Computed values

According to r²SCAN, a single tin impurity atom in Ti3Si (space group No. 194) has an E_sol(Sn) of -1.19 eV, a heat of solution of tin at its solubility limit of 0.13 eV and a lattice volume change per dissolved tin atom of 9.8 Å³.